First-principles data

r2SCAN+rVV10 gives the (100) surface of USbTe (P4/nmm) (ending in half a plane of USbTe over USbTe) a specific surface energy of 1.12 J m-2.